DFT results

Task: estimate the r²SCAN + spin-orbit coupling result for holes in NaLi5Sn4 in R3m (remark: The undoped crystal's own electrons and holes change the coefficient by 10 μV/K or more up to 10²¹ per cm³ at 300 K, up to 10²¹ at 600 K and up to 10²¹ at 900 K, and the second set's often at heavier doping and lower temperature too. Those values, of which some even have their sign reversed, hang on the overlap, and on giving electrons and holes the same relaxation time. r2SCAN can close a real gap. HSE06 gives these bands no gap).
Answer: Seebeck coefficient α for a doping density of 1e+18/cm³ at 600 K -20 μV K⁻¹, Seebeck coefficient α for a doping density of 1e+19/cm³ at 600 K -20 μV K⁻¹, Seebeck coefficient α for a doping density of 1e+20/cm³ at 600 K -20 μV K⁻¹ and Seebeck coefficient α for a doping density of 1e+21/cm³ at 600 K -17 μV K⁻¹

Q: What does the RPA on formation and cohesion (on r²SCAN's orbitals) give for SrCu4As2 in R-3m?
A: The cohesive energy in the random-phase approximation is 3.31 eV/atom.

Task: estimate the r²SCAN+rVV10 result for monoclinic PaNd2Na3Te6 in C2/m, monoclinic.
Answer: magnetic moment at the neodymium sites with 4f moments omitted 0.06 Bohr magnetons and magnetic moment at the protactinium sites with 4f moments omitted 1.36 Bohr magnetons

Task: estimate the r²SCAN+rVV10 result for monoclinic C5H6ClN3 in P2_1/c, monoclinic.
Answer: electron eff. mass (2° off the (100) normal) 3.0 m_e, electron effective mass along b 3.1 m_e and electron effective mass along a direction 2° from [001] 7.5 m_e

Q: What does HSE06 give for monoclinic KCs2H6N3 in Cm, monoclinic?
A: The highest phonon frequency at q = 0 for the cell used in the calculation is 3494 cm⁻¹.

Q: What does r2SCAN give for tetragonal MnSr2O3S in P4/nmm, tetragonal?
A: The density is 4.92 g/cm3.

Task: estimate the PET-MAD-S 1.6 (machine-learned potential) result for trigonal Sn2YLaSb2O12 in P31m, trigonal (+2.25% (0001) biaxial strain, out-of-plane dimension fixed).
Answer: strain energy 15.90 meV atom⁻¹ and half-trace of the in-plane stress tensor (compression negative) 7.764 GPa

Task: estimate the PET-OMat-S (machine-learned potential) result for substitutional silver on the titanium site in trigonal Nb3TiC2As2 in P3m1, trigonal (1-in-4 replacement).
Answer: substitutional energy 4.7 eV

Q: What does r²SCAN with HSE06 band edges give for substitutional zirconium on the erbium site in orthorhombic HfEr2S5 in Pnma, orthorhombic (remark: further charges may be stable)?
A: The emission bandwidth at 300 K for hole capture by a center of charge 0 is 0.27 eV.

Q: What does r²SCAN+U give for monoclinic SrFe2Se4O12 in P2/m, monoclinic?
A: The electric field gradient V_zz at Sr is 2.41 ×10²¹ V/m², the EFG asymmetry parameter η at the Sr site is 0.94, the modulus of the strontium nuclear quadrupole coupling e²Qq/h is 17.8 MHz and the highest NQR transition frequency for Sr is 2.74 MHz.

Task: estimate the HSE06 with r²SCAN's spin-orbit shift result for Mo0.5W0.5S2 on HfSeS.
Answer: calculated band gap of HfSeS 1.411 eV and calculated band gap of Mo0.5W0.5S2 2.051 eV

Task: estimate the r²SCAN+rVV10 result for monoclinic C6H4BrNO2Pb in C2/c, monoclinic.
Answer: electric field gradient V_zz at Br 11.5 ×10²¹ V/m², EFG asymmetry parameter η at the Br site 0.98, modulus of the bromine nuclear quadrupole coupling e²Qq/h 85.5 MHz and highest NQR transition frequency for Br 49.1 MHz